According to r²SCAN, AgCu4In3Pd2Sn2 [Cm] (remark: doubtful: a label or description may not fit the structure that was computed) has a Cu4Ag3In3Sn2–Cu4Pd3In3Sn2 mixing energy (R3m endmembers as reference) of -6.656 meV atom⁻¹.